Calculated properties

PuGe3 (space group P4/mmm)
functional: r²SCAN
unit cell volume (4 atoms): 75.89 Å³

In5C3P (space group P63mc)
functional: PBEsol
volume of the conventional unit cell: 331.9 Å³
number of atoms in the cell: 18

Mo2RhPt (space group P4mm)
functional: PBEsol
unit cell volume (Z = 1): 59.08 Å³

SiSb2 (space group Pbam)
functional: r2SCAN+rVV10
cell volume V: 707.0 Å³
number of formula units Z: 8

Sr2Pd6Sb (space group C2/m)
functional: r2SCAN+rVV10
cell volume V: 356.8 Å³
number of formula units Z: 2

Pb3CdSe4 (space group I4/mmm)
functional: r²SCAN
unit cell volume: 447.2 Å³
number of atoms in the cell: 16

Mg3ScAg4 (space group Im-3m)
functional: PET-MAD-S 1.6 (machine-learned potential)
volume of the unit cell: 298.6 Å³
number of formula units Z: 2
volume per atom: 18.66 Å³

Nb2TiMo (space group P4/mmm)
functional: CHGNet 0.3.0 (machine-learned potential)
conventional cell volume (Z = 1): 69.17 Å³

Rh5Pb (space group Cmmm)
functional: PET-OMat-S (machine-learned potential)
unit cell volume (Z = 2): 186.4 Å³

rock-salt CdS (space group Fm-3m)
functional: PBEsol
unit cell volume (Z = 4): 157.9 Å³
volume per atom: 19.74 Å³

BaPbZr2O6 (space group Amm2)
functional: PBE
conventional cell volume: 302.1 Å³
number of atoms in the cell: 20

cubic perovskite CsCdBr3
functional: r²SCAN
unit cell volume: 170.5 Å³
number of formula units Z: 1
volume per atom: 34.10 Å³

Mo2AuN (space group R-3m)
functional: r²SCAN
cell volume (hexagonal axes, 24 atoms): 319.9 Å³

La4Y2O9 (space group C2/m)
functional: r²SCAN
cell volume V: 477.6 Å³
number of atoms in the cell: 30

CaLaCrTiO6 (space group Pc)
functional: r²SCAN
unit cell volume: 229.4 Å³
number of atoms in the cell: 20

MgFeIrSn (space group F-43m)
functional: rSCAN
unit cell volume (16 atoms): 250.8 Å³
volume per atom: 15.68 Å³

Ba3HfSe5 (space group P4/mbm)
functional: r²SCAN
cell volume (Z = 8): 2354 Å³
volume per atom: 32.70 Å³

CaZnGeSe3 (space group P-6)
functional: PET-OMat-S (machine-learned potential)
cell volume V (Z = 1): 152.9 Å³

Zr4Sb2O (space group I4/mmm)
functional: r²SCAN
cell volume V (Z = 2): 282.9 Å³
volume per atom: 20.21 Å³

MnSe (space group Fm-3m)
functional: LDA
conventional cell volume (8 atoms): 134.0 Å³

Y2PbZrO6 (space group R32)
functional: optB88-vdW
volume of the unit cell (hexagonal axes, 30 atoms): 456.3 Å³
volume per atom: 15.21 Å³

Ca2YTe3 (space group P-3m1)
functional: MACE-MPA-0 (machine-learned potential)
volume of the unit cell: 187.7 Å³
number of atoms in the cell: 6
volume per atom: 31.28 Å³

ordered Mg0.5Zn0.5S (space group I-42d)
functional: OFR2
unit-cell volume: 332.0 Å³
number of atoms in the cell: 16

ruarsite (RuAsS) (space group P21/c)
functional: r²SCAN
volume of the unit cell: 195.0 Å³
number of formula units Z: 4

D019 WCo3 (space group P63/mmc)
functional: HISS
remark: doubtful: the run may have ended in a false, metastable or unconverged electronic or spin state
unit cell volume (Z = 2): 105.4 Å³

PdNiSi2 (space group Pmc21)
functional: PBE
unit cell volume: 109.0 Å³
number of atoms in the cell: 8
volume per atom: 13.62 Å³

Al3WMo4O20 (space group P-1)
functional: r2SCAN+U
cell volume V: 781.8 Å³
number of atoms in the cell: 56

Nb3MoC4 (space group I4/mmm)
functional: PBEsol
volume of the unit cell: 172.6 Å³
number of atoms in the cell: 16
volume per atom: 10.79 Å³

RbCaCuF6 (space group Imma)
functional: r²SCAN
cell volume (Z = 4): 547.6 Å³

KLiTa2O6 (space group Fm-3m)
functional: r²SCAN
unit-cell volume: 497.2 Å³
number of formula units Z: 4

HfSi (space group Cmcm)
functional: r²SCAN
unit-cell volume (8 atoms): 135.0 Å³

NbSbO4 (space group Cc)
functional: r²SCAN
volume of the unit cell: 329.3 Å³
number of formula units Z: 4
volume per atom: 13.72 Å³